First-principles data

formula & symmetry & method & result \\
\hline
TiTaSi & P4/nmm & HISS & cell volume 97.70 Å³; number of formula units Z 2 \\
caesium auride oxide (Cs₃AuO) & P6₃/mmc & HSE06 & unit cell volume (Z = 2) 405.9 Å³ \\
Hf₂AlO & P6₃/mmc & MACE-MPA-0 (machine-learned potential) & unit cell volume 125.1 Å³; number of atoms in the cell 8; volume per atom 15.64 Å³ \\
Ag₁₆Mg₈Ga₇SbF₅₆ & C2/m & r²SCAN & cell volume V (Z = 2) 2304 Å³ \\
Ta₂HSe₄ & R3m & GGA-PBE & unit-cell volume (hexagonal axes, Z = 3) 458.0 Å³ \\
WMo₃N₂ & Imm2 & PET-OMAD-S (machine-learned potential) & cell volume V 142.8 Å³; number of formula units Z 2 \\
SmB₅C & P4mm & SCAN+rVV10 & unit-cell volume 66.74 Å³; number of atoms in the cell 7 \\
Ba₃Pd₆In₅ & Pmmn & r²SCAN & cell volume V 728.0 Å³; number of formula units Z 2 \\
Nb₂SiO₇ & C2/c & r2SCAN+rVV10 & cell volume V (40 atoms) 480.4 Å³; volume per atom 12.01 Å³ \\
BaMg4Pb2Si & P4/mmm & GGA-PBEsol & unit-cell volume (Z = 1) 213.3 Å³; volume per atom 26.67 Å³ \\
CaCu5-type YCu₅ & - & r²SCAN & unit cell volume (6 atoms) 87.18 Å³ \\
minium (trilead tetraoxide) & - & r2SCAN+rVV10 & cell volume (28 atoms) 512.4 Å³ \\
Na₃YI₂Br₄ & P2₁/c & r²SCAN & cell volume (Z = 2) 648.4 Å³ \\
SnSi₃ & Fmm2 & GFN1-xTB (tight binding) & conventional cell volume (16 atoms) 407.1 Å³ \\
V6Mo & R-3 & r²SCAN & volume of the conventional unit cell (hexagonal axes, 21 atoms) 285.0 Å³ \\
Lu₃TeS₂ & P3̄m1 & GGA-PBEsol & volume of the conventional unit cell 126.4 Å³; number of atoms in the cell 6 \\
Sc₂ZrCo & Cmcm & r²SCAN & unit cell volume (16 atoms) 322.1 Å³; volume per atom 20.13 Å³ \\
Ni₅Pt₃ & Cmmm & r²SCAN & cell volume 200.6 Å³; number of formula units Z 2 \\
KTlSeS & Ima2 & optB88-vdW & unit cell volume (Z = 4) 444.9 Å³ \\
Ba₃Zn₂O₅ & Ccce & r²SCAN & unit cell volume 1394 Å³; number of formula units Z 8 \\
RbRhNp2S4 & Cmcm & r²SCAN & volume of the conventional unit cell (32 atoms) 769.0 Å³ \\
CaMnHf₂Se₆ & C2/m & r²SCAN & unit cell volume (20 atoms) 526.4 Å³ \\
NaSrP & P4/nmm & r²SCAN & unit cell volume 153.6 Å³; number of formula units Z 2; volume per atom 25.60 Å³ \\
Ba₃V₂O₃S₄ & P6₃ & GGA-PBEsol & cell volume V (Z = 2) 512.8 Å³ \\